First-principles data

[r²SCAN] Co3Ge [P4/mmm]: magnetic moment = 1.27 μB per atom
[r²SCAN] Ca₂MnN₂ [C2/m]: hole mass (along b) = 0.28 m_e, hole mass (at 8° from c) = 13 m_e, hole mass (at 8° from the normal to the bc plane) = 27 m_e
[r2SCAN+rVV10] C₃₂H₁₆GeI₂N₈ [P1̄]: theoretical least direct gap = 1.16 eV, theoretical band gap with spin-orbit coupling = 1.16 eV
[r²SCAN] K₂Be₃SiAs₄ [C222]: hole mass (along c) = 0.26 m_e, hole mass (along a) = 0.27 m_e, hole mass (along b) = 18 m_e
[BEEF-vdW] V₅Ni [P2/m]: formation energy = -0.06 eV per atom
[r²SCAN] SrCuAuSi2 [I-4m2]: field gradient Vzz (Sr) = 0.49 ×10²¹ V/m², field gradient's asymmetry (Sr) = 0.00, quadrupole coupling size (Sr) = 3.58 MHz, highest NQR line (Sr) = 0.597 MHz, field gradient Vzz (Cu) = -0.51 ×10²¹ V/m², field gradient's asymmetry (Cu) = 0.00
[r²SCAN] AgCuInCl₆ [C2]: magnetisation = 0.056 T
[HISS] Pd₅Sn₂ [Ibam]: density of states within about 0.4 eV of the Fermi level = 0.275 states/eV per atom